First-principles data

## Ag2ZnSnTe3S [Cm], electrons
r²SCAN + spin-orbit coupling results
remark: The undoped crystal's own electrons and holes change the coefficient by 10 μV/K or more up to 10¹⁸ per cm³ at 300 K, up to 10¹⁹ at 600 K and up to 10²⁰ at 900 K, and the second set's often at heavier doping and lower temperature too. Those values hang on the gap, and on giving electrons and holes the same relaxation time. r2SCAN usually makes a gap too narrow. HSE06 gives these bands a gap of 0.39 eV
600 K Seebeck coefficient when doped to 1e+18 carriers per cubic centimeter: -45 uV/K
600 K Seebeck coefficient when doped to 1e+19 carriers per cubic centimeter: -106 uV/K
600 K Seebeck coefficient when doped to 1e+20 carriers per cubic centimeter: -116 uV/K

## SrBiO3 [R-3c], conduction electrons
HSE06 + spin-orbit coupling results
600 K Seebeck coefficient when doped to 1e+18 carriers per cubic centimeter: 7 uV/K
600 K Seebeck coefficient when doped to 1e+19 carriers per cubic centimeter: 7 uV/K
600 K Seebeck coefficient when doped to 1e+20 carriers per cubic centimeter: 7 uV/K
600 K Seebeck coefficient when doped to 1e+21 carriers per cubic centimeter: 3 uV/K

## MgHfF6 [Fm-3m], conduction electrons
r²SCAN + spin-orbit coupling results
remark: The electrons are so heavy that they may hop rather than move in bands, which the calculation assumes
600 K Seebeck coefficient when doped to 1e+18 carriers per cubic centimeter: -886 uV/K
600 K Seebeck coefficient when doped to 1e+19 carriers per cubic centimeter: -688 uV/K
600 K Seebeck coefficient when doped to 1e+20 carriers per cubic centimeter: -490 uV/K
600 K Seebeck coefficient when doped to 1e+21 carriers per cubic centimeter: -291 uV/K

## GaH2P3O10·2H2O [P2/c], holes
HSE06 + spin-orbit coupling results
remark: The holes are so heavy that they may hop rather than move in bands, which the calculation assumes
600 K Seebeck coefficient when doped to 1e+18 carriers per cubic centimeter: 749 uV/K
600 K Seebeck coefficient when doped to 1e+19 carriers per cubic centimeter: 550 uV/K
600 K Seebeck coefficient when doped to 1e+20 carriers per cubic centimeter: 352 uV/K
600 K Seebeck coefficient when doped to 1e+21 carriers per cubic centimeter: 152 uV/K

## Mg4CdS5 [I-4m2], electrons
r²SCAN + spin-orbit coupling results
600 K Seebeck coefficient when doped to 1e+18 carriers per cubic centimeter: -426 uV/K
600 K Seebeck coefficient when doped to 1e+19 carriers per cubic centimeter: -233 uV/K
600 K Seebeck coefficient when doped to 1e+20 carriers per cubic centimeter: -79 uV/K

## Sr2CaS3 [P-3m1], holes
r²SCAN + spin-orbit coupling results
600 K Seebeck coefficient when doped to 1e+18 carriers per cubic centimeter: 651 uV/K
600 K Seebeck coefficient when doped to 1e+19 carriers per cubic centimeter: 453 uV/K
600 K Seebeck coefficient when doped to 1e+20 carriers per cubic centimeter: 263 uV/K
600 K Seebeck coefficient when doped to 1e+21 carriers per cubic centimeter: 107 uV/K

## barite-type strontium sulphate, holes
HSE06 + spin-orbit coupling results
600 K Seebeck coefficient when doped to 1e+18 carriers per cubic centimeter: 804 uV/K
600 K Seebeck coefficient when doped to 1e+19 carriers per cubic centimeter: 606 uV/K
600 K Seebeck coefficient when doped to 1e+20 carriers per cubic centimeter: 408 uV/K
600 K Seebeck coefficient when doped to 1e+21 carriers per cubic centimeter: 215 uV/K

## benitoite-type BaSnSi3O9, holes
HSE06 + spin-orbit coupling results
600 K Seebeck coefficient when doped to 1e+18 carriers per cubic centimeter: 758 uV/K
600 K Seebeck coefficient when doped to 1e+19 carriers per cubic centimeter: 560 uV/K
600 K Seebeck coefficient when doped to 1e+20 carriers per cubic centimeter: 361 uV/K
600 K Seebeck coefficient when doped to 1e+21 carriers per cubic centimeter: 164 uV/K

## parkerite-type Rh3Bi2S2, conduction electrons
r²SCAN + spin-orbit coupling results
remark: The undoped crystal's own electrons and holes change the coefficient by 10 μV/K or more up to 10²¹ per cm³ at 300 K, up to 10²¹ at 600 K and up to 10²¹ at 900 K, and the second set's often at heavier doping and lower temperature too. Those values, of which some even have their sign reversed, hang on the overlap, and on giving electrons and holes the same relaxation time. r2SCAN can close a real gap
600 K Seebeck coefficient when doped to 1e+18 carriers per cubic centimeter: 4 uV/K
600 K Seebeck coefficient when doped to 1e+19 carriers per cubic centimeter: 4 uV/K
600 K Seebeck coefficient when doped to 1e+20 carriers per cubic centimeter: 5 uV/K
600 K Seebeck coefficient when doped to 1e+21 carriers per cubic centimeter: 5 uV/K

## Rb2CdO2 [Pbcn], conduction electrons
r²SCAN + spin-orbit coupling results
600 K Seebeck coefficient when doped to 1e+18 carriers per cubic centimeter: -461 uV/K
600 K Seebeck coefficient when doped to 1e+19 carriers per cubic centimeter: -267 uV/K
600 K Seebeck coefficient when doped to 1e+20 carriers per cubic centimeter: -104 uV/K

## Ba2ZrGeO6 [Fm-3m], electrons
HSE06 + spin-orbit coupling results
600 K Seebeck coefficient when doped to 1e+18 carriers per cubic centimeter: -668 uV/K
600 K Seebeck coefficient when doped to 1e+19 carriers per cubic centimeter: -471 uV/K
600 K Seebeck coefficient when doped to 1e+20 carriers per cubic centimeter: -282 uV/K
600 K Seebeck coefficient when doped to 1e+21 carriers per cubic centimeter: -128 uV/K

## Al8SbAs7 [F-43m], conduction electrons
HSE06 + spin-orbit coupling results
600 K Seebeck coefficient when doped to 1e+18 carriers per cubic centimeter: -423 uV/K
600 K Seebeck coefficient when doped to 1e+19 carriers per cubic centimeter: -234 uV/K
600 K Seebeck coefficient when doped to 1e+20 carriers per cubic centimeter: -107 uV/K

## TiP-type HfAs, holes
r²SCAN + spin-orbit coupling results
remark: The undoped crystal's own electrons and holes change the coefficient by 10 μV/K or more up to 10²¹ per cm³ at 300 K, up to 10²¹ at 600 K and up to 10²¹ at 900 K, and the second set's often at heavier doping and lower temperature too. Those values, of which some even have their sign reversed, hang on the overlap, and on giving electrons and holes the same relaxation time. r2SCAN can close a real gap. HSE06 gives these bands no gap
600 K Seebeck coefficient when doped to 1e+18 carriers per cubic centimeter: -25 uV/K
600 K Seebeck coefficient when doped to 1e+19 carriers per cubic centimeter: -25 uV/K
600 K Seebeck coefficient when doped to 1e+20 carriers per cubic centimeter: -24 uV/K
600 K Seebeck coefficient when doped to 1e+21 carriers per cubic centimeter: -5 uV/K

## Ga7AlAs8 [F-43m], conduction electrons
HSE06 + spin-orbit coupling results
600 K Seebeck coefficient when doped to 1e+18 carriers per cubic centimeter: -281 uV/K
600 K Seebeck coefficient when doped to 1e+19 carriers per cubic centimeter: -149 uV/K
600 K Seebeck coefficient when doped to 1e+20 carriers per cubic centimeter: -122 uV/K

## CsCp (C5H5Cs) [Pnma], holes
r²SCAN + spin-orbit coupling results
remark: The holes are so heavy that they may hop rather than move in bands, which the calculation assumes
600 K Seebeck coefficient when doped to 1e+18 carriers per cubic centimeter: 849 uV/K
600 K Seebeck coefficient when doped to 1e+19 carriers per cubic centimeter: 650 uV/K
600 K Seebeck coefficient when doped to 1e+20 carriers per cubic centimeter: 452 uV/K
600 K Seebeck coefficient when doped to 1e+21 carriers per cubic centimeter: 252 uV/K

## Ca2GaGeP [P21/m], electrons
r²SCAN + spin-orbit coupling results
remark: The undoped crystal's own electrons and holes change the coefficient by 10 μV/K or more up to 10¹⁹ per cm³ at 300 K, up to 10²⁰ at 600 K and up to 10²⁰ at 900 K, and the second set's often at heavier doping and lower temperature too. Those values, of which some even have their sign reversed, hang on the gap, and on giving electrons and holes the same relaxation time. r2SCAN usually makes a gap too narrow. HSE06 gives these bands a gap of 0.34 eV
600 K Seebeck coefficient when doped to 1e+18 carriers per cubic centimeter: 32 uV/K
600 K Seebeck coefficient when doped to 1e+20 carriers per cubic centimeter: -190 uV/K
600 K Seebeck coefficient when doped to 1e+21 carriers per cubic centimeter: -90 uV/K

## Zn8Se7S [F-43m], conduction electrons
HSE06 + spin-orbit coupling results
600 K Seebeck coefficient when doped to 1e+18 carriers per cubic centimeter: -338 uV/K
600 K Seebeck coefficient when doped to 1e+19 carriers per cubic centimeter: -157 uV/K
600 K Seebeck coefficient when doped to 1e+20 carriers per cubic centimeter: -47 uV/K

## C4H14O6P2Sn [P21/c], holes
HSE06 + spin-orbit coupling results
remark: The holes are so heavy that they may hop rather than move in bands, which the calculation assumes
600 K Seebeck coefficient when doped to 1e+18 carriers per cubic centimeter: 757 uV/K
600 K Seebeck coefficient when doped to 1e+19 carriers per cubic centimeter: 559 uV/K
600 K Seebeck coefficient when doped to 1e+20 carriers per cubic centimeter: 360 uV/K
600 K Seebeck coefficient when doped to 1e+21 carriers per cubic centimeter: 157 uV/K

## NaCl-type rubidium iodide, holes
r²SCAN + spin-orbit coupling results
600 K Seebeck coefficient when doped to 1e+18 carriers per cubic centimeter: 728 uV/K
600 K Seebeck coefficient when doped to 1e+19 carriers per cubic centimeter: 530 uV/K
600 K Seebeck coefficient when doped to 1e+20 carriers per cubic centimeter: 334 uV/K
600 K Seebeck coefficient when doped to 1e+21 carriers per cubic centimeter: 157 uV/K

## silver metaniobate (AgNbO3) [Cmcm], holes
HSE06 + spin-orbit coupling results
600 K Seebeck coefficient when doped to 1e+18 carriers per cubic centimeter: 816 uV/K
600 K Seebeck coefficient when doped to 1e+19 carriers per cubic centimeter: 618 uV/K
600 K Seebeck coefficient when doped to 1e+20 carriers per cubic centimeter: 422 uV/K
600 K Seebeck coefficient when doped to 1e+21 carriers per cubic centimeter: 241 uV/K

## potassium rhodizonate (KC3O3), conduction electrons
r²SCAN + spin-orbit coupling results
remark: The undoped crystal's own electrons and holes change the coefficient by 10 μV/K or more up to 10¹⁸ per cm³ at 900 K, and the second set's often at heavier doping and lower temperature too. Those values hang on the gap, and on giving electrons and holes the same relaxation time. r2SCAN usually makes a gap too narrow. HSE06 gives these bands a gap of 1.79 eV
600 K Seebeck coefficient when doped to 1e+18 carriers per cubic centimeter: -769 uV/K
600 K Seebeck coefficient when doped to 1e+19 carriers per cubic centimeter: -570 uV/K
600 K Seebeck coefficient when doped to 1e+20 carriers per cubic centimeter: -372 uV/K
600 K Seebeck coefficient when doped to 1e+21 carriers per cubic centimeter: -175 uV/K

## Sr3TeSe2 [P-3m1], conduction electrons
r²SCAN + spin-orbit coupling results
600 K Seebeck coefficient when doped to 1e+18 carriers per cubic centimeter: -578 uV/K
600 K Seebeck coefficient when doped to 1e+19 carriers per cubic centimeter: -381 uV/K
600 K Seebeck coefficient when doped to 1e+20 carriers per cubic centimeter: -193 uV/K
600 K Seebeck coefficient when doped to 1e+21 carriers per cubic centimeter: -58 uV/K

## Ba5ZrN4F2 [Amm2], conduction electrons
r²SCAN + spin-orbit coupling results
600 K Seebeck coefficient when doped to 1e+18 carriers per cubic centimeter: -536 uV/K
600 K Seebeck coefficient when doped to 1e+19 carriers per cubic centimeter: -340 uV/K
600 K Seebeck coefficient when doped to 1e+20 carriers per cubic centimeter: -159 uV/K
600 K Seebeck coefficient when doped to 1e+21 carriers per cubic centimeter: -46 uV/K

## Mg2InPN4 [Pmn21], conduction electrons
r²SCAN + spin-orbit coupling results
600 K Seebeck coefficient when doped to 1e+18 carriers per cubic centimeter: -432 uV/K
600 K Seebeck coefficient when doped to 1e+19 carriers per cubic centimeter: -239 uV/K
600 K Seebeck coefficient when doped to 1e+20 carriers per cubic centimeter: -86 uV/K

## wurtzite GaSb [P63mc], electrons
HSE06 + spin-orbit coupling results
600 K Seebeck coefficient when doped to 1e+18 carriers per cubic centimeter: -391 uV/K
600 K Seebeck coefficient when doped to 1e+19 carriers per cubic centimeter: -213 uV/K
600 K Seebeck coefficient when doped to 1e+20 carriers per cubic centimeter: -142 uV/K

## tetragonal tungstia [P4/ncc], holes
r²SCAN + spin-orbit coupling results
remark: The undoped crystal's own electrons and holes change the coefficient by 10 μV/K or more up to 10¹⁸ per cm³ at 900 K, and the second set's often at heavier doping and lower temperature too. Those values hang on the gap, and on giving electrons and holes the same relaxation time. r2SCAN usually makes a gap too narrow. HSE06 gives these bands a gap of 2.33 eV
600 K Seebeck coefficient when doped to 1e+18 carriers per cubic centimeter: 864 uV/K
600 K Seebeck coefficient when doped to 1e+19 carriers per cubic centimeter: 665 uV/K
600 K Seebeck coefficient when doped to 1e+20 carriers per cubic centimeter: 467 uV/K
600 K Seebeck coefficient when doped to 1e+21 carriers per cubic centimeter: 270 uV/K

## AgScV2O7 [C2], holes
r²SCAN + spin-orbit coupling results
600 K Seebeck coefficient when doped to 1e+18 carriers per cubic centimeter: 729 uV/K
600 K Seebeck coefficient when doped to 1e+19 carriers per cubic centimeter: 531 uV/K
600 K Seebeck coefficient when doped to 1e+20 carriers per cubic centimeter: 334 uV/K
600 K Seebeck coefficient when doped to 1e+21 carriers per cubic centimeter: 144 uV/K

## phosphorus nitride imide (PN2H) [P212121], holes
r²SCAN + spin-orbit coupling results
600 K Seebeck coefficient when doped to 1e+18 carriers per cubic centimeter: 636 uV/K
600 K Seebeck coefficient when doped to 1e+19 carriers per cubic centimeter: 438 uV/K
600 K Seebeck coefficient when doped to 1e+20 carriers per cubic centimeter: 246 uV/K
600 K Seebeck coefficient when doped to 1e+21 carriers per cubic centimeter: 94 uV/K

## Ag2CdSnSe4 [I-42m], holes
r²SCAN + spin-orbit coupling results
remark: The undoped crystal's own electrons and holes change the coefficient by 10 μV/K or more up to 10¹⁸ per cm³ at 300 K, up to 10¹⁹ at 600 K and up to 10²⁰ at 900 K, and the second set's often at heavier doping and lower temperature too. Those values, of which some even have their sign reversed, hang on the gap, and on giving electrons and holes the same relaxation time. r2SCAN usually makes a gap too narrow. HSE06 gives these bands a gap of 0.65 eV
600 K Seebeck coefficient when doped to 1e+18 carriers per cubic centimeter: -86 uV/K
600 K Seebeck coefficient when doped to 1e+19 carriers per cubic centimeter: 199 uV/K
600 K Seebeck coefficient when doped to 1e+20 carriers per cubic centimeter: 250 uV/K
600 K Seebeck coefficient when doped to 1e+21 carriers per cubic centimeter: 117 uV/K

## BaMo4O8(PO4)2 [I-42m], holes
HSE06 + spin-orbit coupling results
600 K Seebeck coefficient when doped to 1e+18 carriers per cubic centimeter: 767 uV/K
600 K Seebeck coefficient when doped to 1e+19 carriers per cubic centimeter: 569 uV/K
600 K Seebeck coefficient when doped to 1e+20 carriers per cubic centimeter: 371 uV/K
600 K Seebeck coefficient when doped to 1e+21 carriers per cubic centimeter: 182 uV/K

## barium metaphosphate (BaP2O6) [P212121], conduction electrons
r²SCAN + spin-orbit coupling results
600 K Seebeck coefficient when doped to 1e+18 carriers per cubic centimeter: -493 uV/K
600 K Seebeck coefficient when doped to 1e+19 carriers per cubic centimeter: -297 uV/K
600 K Seebeck coefficient when doped to 1e+20 carriers per cubic centimeter: -124 uV/K

## MgGaAlSe4 [I-4], conduction electrons
HSE06 + spin-orbit coupling results
600 K Seebeck coefficient when doped to 1e+18 carriers per cubic centimeter: -404 uV/K
600 K Seebeck coefficient when doped to 1e+19 carriers per cubic centimeter: -218 uV/K
600 K Seebeck coefficient when doped to 1e+20 carriers per cubic centimeter: -114 uV/K
600 K Seebeck coefficient when doped to 1e+21 carriers per cubic centimeter: -82 uV/K